Simulation summary

r2SCAN+rVV10 run on titanium tantalum oxide (TiTaO4) [#166] finished: unit cell volume (hexagonal axes, 18 atoms) = 178.6 Å³
r2SCAN run on V2NH [#166] finished: unit cell volume (hexagonal axes, 12 atoms) = 96.00 Å³, volume per atom = 8.000 Å³